DFT results

GGA-PBEsol predicts that La1 Lu1 O3 in P2₁/m has a cell volume V of 139.9 Å³ and a number of atoms in the cell of 10. PET-OMat-S (machine-learned potential) predicts that Ge4 Pb1 Si3 Sn8 in Pm has a cell volume V (Z = 1) of 486.4 Å³. GGA-PBEsol gives PbZn2Ge2 in I4/mmm a cell volume V of 198.7 Å³, a number of formula units Z of 2 and a volume per atom of 19.87 Å³. SCAN gives Fe1 Ga1 in Pm3̄m a cell volume V (2 atoms) of 25.26 Å³ and a volume per atom of 12.63 Å³. r²SCAN predicts that Cs1 Hf1 O3 Rb1 in C2/c has a cell volume V of 509.8 Å³ and a number of atoms in the cell of 24. TM gives Cu5 Ir1 Ti2 in C222 a cell volume V (Z = 2) of 205.6 Å³. rev-vdW-DF2 predicts that TaNbW2 in F-43m has a cell volume V of 267.5 Å³ and a number of formula units Z of 4. HSE predicts that Se3 Sn4 Te1 in R3̄m has a cell volume V (hexagonal axes) of 680.8 Å³, a number of atoms in the cell of 24 and a volume per atom of 28.37 Å³. r²SCAN predicts that Ba3 Bi1 N4 in Immm has a cell volume V (16 atoms) of 405.9 Å³ and a volume per atom of 25.37 Å³. r²SCAN gives LaY2ScO6 in Cm a cell volume V of 277.1 Å³ and a number of atoms in the cell of 20. PET-OMAD-S (machine-learned potential) predicts that Ca1 Mg2 S3 in C2/m has a cell volume V (Z = 2) of 227.2 Å³ and a volume per atom of 18.93 Å³. r²SCAN gives Ge1 N3 P1 Sr1 in Ama2 a cell volume V of 330.0 Å³ and a number of atoms in the cell of 24.